Calculated properties

With HSE06, we obtain for chalcopyrite CuAlSe2 (I-42d) a conventional cell volume of 348.5 Å³, a number of atoms in the cell of 16 and a volume per atom of 21.78 Å³.
With r²SCAN, we obtain for ordered Sn0.5Ge0.2Si0.3 (R3m, No. 160) a unit-cell volume (hexagonal axes) of 835.4 Å³ and a number of atoms in the cell of 30.
With r²SCAN, we obtain for GdPt (Pnma) a cell volume V of 180.8 Å³ and a number of atoms in the cell of 8.
Calculations on MnNiTi2O6 (R3, No. 146) with rigid-ion Morse (force field) (remark: not the ground state) yield a cell volume V (hexagonal axes, Z = 3) of 323.7 Å³.
With PBEsol, we obtain for CaCu2Si2 (I4/mmm) a volume of the conventional unit cell (Z = 2) of 157.9 Å³ and a volume per atom of 15.79 Å³.
With r²SCAN, we obtain for Sc2Zr2GeS8 (C2/m, No. 12) a volume of the conventional unit cell (26 atoms) of 604.0 Å³.
With r²SCAN, we obtain for ErRuSi (Pnma, No. 62) a conventional cell volume of 208.7 Å³ and a number of atoms in the cell of 12.
Calculations on lithium perchlorate (LiClO4) (I4_1/amd, No. 141) with r²SCAN yield a cell volume V (24 atoms) of 282.7 Å³.
With HISS, we obtain for ZnHg4SSe4 (Imm2, No. 44) a unit cell volume of 535.3 Å³ and a number of formula units Z of 2.
With PBE, we obtain for BaPt (Cmcm, No. 63) a volume of the unit cell (8 atoms) of 240.8 Å³ and a volume per atom of 30.10 Å³.
With PET-OMat-S (machine-learned potential), we obtain for Mn4Al4Si3Ge (I4mm, No. 107) a unit-cell volume of 339.3 Å³ and a number of atoms in the cell of 24.
Calculations on Zn5S3Te2 (I-4m2, No. 119) with PBEsol yield a cell volume of 448.7 Å³, a number of formula units Z of 2 and a volume per atom of 22.44 Å³.
With AM05, we obtain for iron disilicide (FeSi2) (Fm-3m, No. 225) a cell volume of 151.5 Å³ and a number of atoms in the cell of 12.
With PET-OMat-S (machine-learned potential), we obtain for Cu2Hf3Si4 (C2/m, No. 12) a volume of the unit cell (Z = 2) of 279.5 Å³.
With r²SCAN+D3(BJ)-ATM, we obtain for cesium metaniobate (CsNbO3) (R3m, No. 160) a unit cell volume (hexagonal axes, Z = 3) of 227.8 Å³.
With PBEsol, we obtain for SrCu2Si2 (I4/mmm, No. 139) a conventional cell volume of 168.1 Å³, a number of formula units Z of 2 and a volume per atom of 16.81 Å³.
Calculations on Ni6CuIn5 (Pmm2) with PBEsol yield a volume of the conventional unit cell (12 atoms) of 193.4 Å³ and a volume per atom of 16.12 Å³.
With SevenNet-l3i5 (machine-learned potential), we obtain for RbZnI3 (Cmc2_1, No. 36) a conventional cell volume of 977.2 Å³, a number of formula units Z of 4 and a volume per atom of 48.86 Å³.
Calculations on AcMg6Au4 (P-6m2, No. 187) with r²SCAN yield a conventional cell volume (Z = 1) of 233.8 Å³.
Calculations on NiCo8S8 (Fm-3m) with r²SCAN yield a unit-cell volume of 944.5 Å³ and a number of formula units Z of 4.
Calculations on Ag2CuS2 (P2_1/c, No. 14) with PBEsol yield a unit cell volume (10 atoms) of 172.9 Å³ and a volume per atom of 17.29 Å³.
Calculations on LiMgGaSn (P4mm) with r²SCAN yield a unit-cell volume of 79.16 Å³ and a number of formula units Z of 1.
Calculations on Pd3AgGe (I4/mmm, No. 139) with r²SCAN yield a cell volume V of 317.4 Å³ and a number of atoms in the cell of 20.
Calculations on CsBaI3 (Pnma, No. 62) with PBE yield a unit-cell volume of 1136 Å³ and a number of atoms in the cell of 20.